Calculated properties

DFT-r2SCAN run on Ni₆SnGe [P4/mmm, #123] finished: net spin moment μS from a spin-orbit calculation = 0.21 μB per formula unit
r2SCAN+rVV10 run on tetragonal TaRu (111)/monoclinic Pd₇Se₂ (001) finished: work of separation W_sep = 4.39 J/m2, minimum interfacial distance = 2.53 Å, V_CPD = -1.78 eV
r2SCAN+U+rVV10 run on TlFe₂Br₈ [C2/m, #12] finished: absolute value of the spin moment μS at the Tl site (SOC included) = 0.19 Bohr magnetons, absolute value of the spin moment μS at the Fe site (SOC included) = 3.82 Bohr magnetons, absolute value of the spin moment μS at the Br site (SOC included) = 0.09 Bohr magnetons
r2SCAN shifted to the HSE06 gap with spin–orbit coupling run on PaHTeSe [R3m, #160] finished: calculated onset energy in excess of the band gap Eg = 0.38 eV, direct absorption onset at α = 10 μm⁻¹ = 1.97 eV, optical absorption coefficient for vertical transitions at a wavelength of 589 nm = 25 per μm, η_max of an ideal 0.5 μm thick solar cell (direct transitions only) = 20.3 %
r2SCAN+rVV10 run on V₃Te₂Se [Cmcm, #63] finished: E_form = -0.59 eV per atom
r2SCAN+U run on Ba₃ZnU₂O₉ [P3̄m1, #164] finished: convex hull distance ΔE_hull = 0.0 meV/atom, density = 7.73 g/cc
DFT-r2SCAN run on Ba3Lu2UO9 [P-3m1] finished: convex hull distance ΔE_hull = 0.0 meV/atom, E_coh = 6.56 eV per atom, density = 7.89 g/cc, SOC-corrected formation energy = -3.522 eV per atom
DFT-r2SCAN run on Ba₃ZnGe₂O₈ [P3̄m1, #164] finished: volume = 15.0 Å^3/atom
HSE06 with spin–orbit coupling run on alpha-rhombohedral B, holes finished: S (900 K, doping 1e+18 cm⁻³) = 539 μV K⁻¹, S (900 K, doping 1e+19 cm⁻³) = 343 μV K⁻¹, S (900 K, doping 1e+20 cm⁻³) = 166 μV K⁻¹
DFT-r2SCAN run on FrK(ClO₄)₂ [R3̄m, #166] finished: Cl–O nearest-neighbor distance = 1.45 Å, K–O nearest-neighbor distance = 2.77 Å, Fr–O nearest-neighbor distance = 3.39 Å
DFT-PBEsol run on KLi₂F₃ [I4/mmm, #139] finished: lowest zone-centre optic mode frequency (negative when imaginary) = 91.97 cm-1, relative permittivity εr (electronic contribution, averaged over directions) = 2.075, static refractive index n(0) averaged over directions = 1.440, optical birefringence (extraordinary minus ordinary) = 0.001
PBE0 run on beta-Si₃N₄, O–Ge defect pair (Oᵢ–Ge_{Si}) (remark: the host may rearrange around Ge_Si–O_i(-2)) finished: (0/-2) CTL above the VBM = 2.78 eV
DFT-r2SCAN run on zirconium disilicide/gallium antimonide (001) interface finished: specific interface energy γi = 0.53 J/m2
a fit to the RPA's screening (on r2SCAN's bands) run on Li₃InP₂ [I4̄2d, #122] finished: screening wavenumber = 1.16 Å⁻¹
DFT-r2SCAN run on W₂RhPt [Cmmm, #65] finished: resistivity × MFP, worst axis = 11.7 ×10⁻¹⁶ Ω m²
r2SCAN+rVV10 run on AgCdGaTe₃ [I4̄2d, #122] finished: E_form = -0.36 eV per atom
DFT-r2SCAN run on MnCu₅Zn₆ [Immm, #71] finished: G-modulus = 39.8 GPa, E = 108 GPa, Poisson ratio = 0.36, density = 8.30 g/cc, bulk modulus = 124 GPa, universal anisotropy index A^U = 6.0
DFT-r2SCAN run on Er₂Rh₁₂Ge₇ [P6̄, #174] finished: bandwidth of hyperbolic dispersion = 0.00 eV, chroma C* = 5, perceptual lightness L* = 80, color coordinate a* = 0.00, b* = 5, minimum plasma frequency over polarization directions = 1.53 eV
DFT-r2SCAN run on YFeB [P4/nmm, #129] (remark: doubtful: it relaxed to a cell whose proportions differ from the given one's by over 8%) finished: volume = 15.9 Å^3/atom
r2SCAN+rVV10 run on CaMgPBr [R-3m] finished: monolayer thickness t (top to bottom atomic plane) = 10.07 Å, layer strain upon isolation from the bulk = 0.0 %, layer-to-layer distance in the crystal = 13.16 Å, shortest interlayer contact = 3.95 Å
PET-OMat-S (machine-learned potential) run on Fe7Pd [Im-3m] finished: lowest zone-centre optic mode frequency (negative when imaginary) = 125.3 cm-1
r2SCAN+rVV10 with HSE06 band edges run on cubic barium stannate (110)/tetragonal InGaAs₂ (112) [zincblende (110)], fit 3 finished: valence band offset of the film with respect to the substrate = -3.11 eV, conduction band offset of the film with respect to the substrate = -1.08 eV
r2SCAN+rVV10 run on LuCl3 [P63/mmc] finished: net spin moment = 0.00 μB/atom
PET-OMat-S (machine-learned potential) run on Ba₂ZnGa [P4/mmm, #123] finished: lowest zone-centre optic mode frequency (negative when imaginary) = 22.35 cm-1